DFT results

When Ba$_{2}$ScAg$_{3}$Bi$_{4}$ (space group P-4m2) is calculated with r2SCAN+rVV10, the site moments (Sc) is 0.25 μB.

We ran r2SCAN+rVV10 on La$_{4}$SnBiO (space group Cmcm) and found that its site moments (Sn) is -0.05 μB, its site moments (Bi) is -0.03 μB and its site moments (O) is 0.03 μB.

We ran r2SCAN+U on VSb$_{3}$(PO$_{4}$)$_{6}$ (space group P1) and found that its site moments (V) is 1.54 μB.

When RhPd$_{6}$Ag (space group P4/mmm) is calculated with DFT-r2SCAN, the site moments (Rh) is 1.34 μB.

We ran DFT-r2SCAN on Fr$_{2}$NaEuF$_{6}$ (space group Fm-3m) and found that its site moments (Eu) is 5.88 μB.

When TlMgNpCl6 (space group P-31c) is calculated with r2SCAN+U, the site moments (Np) is 3.71 μB.

Experimentally, NiFe2O4 (inverse spinel, Fd-3m) has an ordered moment of 2.22 μB (for Ni, octahedral B site, neutron diffraction). When inverse spinel NiFe$_{2}$O$_{4}$ (space group Imma) is calculated with r2SCAN+U, the site moments (Ni) is 1.64 μB.

When Co$_{14}$Al (space group P4$_{2}$/mnm) is calculated with DFT-r2SCAN, the site moments (Al) is -0.09 μB.

When Ce$_{4}$WO$_{10}$ (space group I4/m) is calculated with r2SCAN+U, the site moments (Ce) is 0.04 μB and the site moments (W) is 1.14 μB.

We ran DFT-r2SCAN on Mg$_{4}$VRh$_{5}$ (space group P4/mmm) and found that its site moments (V) is 0.52 μB.

We ran r2SCAN+U on CuTi$_{3}$Sn$_{2}$(PO$_{4}$)$_{6}$ (space group P1) and found that its site moments (Cu) is 0.78 μB.

When Fr$_{3}$CuCl$_{5}$ (space group I4/mcm) is calculated with r2SCAN+rVV10, the site moments (Cu) is 0.59 μB.